Computed values

* BaCo2Al9 (space group P6/mmm): r2SCAN meta-GGA ρ_calc 3.89 g/cc, energy above the convex hull of competing phases -61 meV atom⁻¹, cohesive energy 4.07 eV atom⁻¹, electronic density of states at the Fermi level N(E_F) 0.13 per eV per atom
* CaMgBeN2 (space group P21/c): r2SCAN meta-GGA ρ_calc 2.86 g/cc, energy above the convex hull of competing phases 81 meV atom⁻¹, cohesive energy 4.48 eV atom⁻¹
* GaO(OH) (space group R3m): r2SCAN+rVV10 ρ_calc 4.89 g/cc, energy above the convex hull of competing phases 31 meV atom⁻¹; vs lab value: GaO(OH) (phase not stated): density = 5.23 g/cm³ (orthorhombic)
* powellite (CaMoO4): r2SCAN meta-GGA ρ_calc 4.27 g/cc, energy above the convex hull of competing phases -186 meV atom⁻¹, cohesive energy 5.93 eV atom⁻¹; vs lab value: density = 4.256 g/cm³ (powellite (scheelite type), 298 K, X-ray density, X-ray diffraction)
* Ba3Ir4Tl4 (space group I-43m): r2SCAN meta-GGA ρ_calc 11.26 g/cc, cohesive energy 4.12 eV atom⁻¹, electronic density of states at the Fermi level N(E_F) 0.89 per eV per atom
* Sr5Mn3O8 (space group F222): r2SCAN+U ρ_calc 5.13 g/cc
* Cu5O2(AsO4)2 (space group P-1): r2SCAN meta-GGA ρ_calc 5.32 g/cc, energy above the convex hull of competing phases 14 meV atom⁻¹, cohesive energy 4.14 eV atom⁻¹
* KPd3IrTe5 (space group R3m): r2SCAN+rVV10 ρ_calc 8.21 g/cc, energy above the convex hull of competing phases 88 meV atom⁻¹, cohesive energy 3.86 eV atom⁻¹, electronic density of states at the Fermi level N(E_F) 0.43 per eV per atom
* LaZrGe (space group I4/mmm), treated as non-magnetic: r2SCAN meta-GGA ρ_calc 6.58 g/cc, cohesive energy 5.22 eV atom⁻¹, electronic density of states at the Fermi level N(E_F) 1.26 per eV per atom
* SmOsIrP2 (space group P4/nmm): r2SCAN meta-GGA ρ_calc 12.08 g/cc, energy above the convex hull of competing phases 3 meV atom⁻¹, electronic density of states at the Fermi level N(E_F) 0.28 per eV per atom
* NiHfF6 (space group Fm-3m): r2SCAN+U ρ_calc 4.58 g/cc, energy above the convex hull of competing phases 19 meV atom⁻¹
* Cs2HgF4 (space group I4/mmm): r2SCAN meta-GGA ρ_calc 5.75 g/cc, energy above the convex hull of competing phases -20 meV atom⁻¹, cohesive energy 3.17 eV atom⁻¹
* W3OsC3 (space group P3m1): r2SCAN+rVV10 ρ_calc 16.88 g/cc, energy above the convex hull of competing phases 84 meV atom⁻¹, cohesive energy 8.22 eV atom⁻¹, electronic density of states at the Fermi level N(E_F) 0.18 per eV per atom
* CuCoS4 (space group P21/c): DFT (PBE) ρ_calc 4.63 g/cc, energy above the convex hull of competing phases 51 meV atom⁻¹, cohesive energy 3.70 eV atom⁻¹, electronic density of states at the Fermi level N(E_F) 0.30 per eV per atom
* CsLi2AgPo2 (space group C2/m): r2SCAN+rVV10 ρ_calc 5.91 g/cc, cohesive energy 2.82 eV atom⁻¹
* CaAg2 (space group P63/mmc): r2SCAN meta-GGA ρ_calc 6.43 g/cc, energy above the convex hull of competing phases 18 meV atom⁻¹, cohesive energy 2.87 eV atom⁻¹, electronic density of states at the Fermi level N(E_F) 0.38 per eV per atom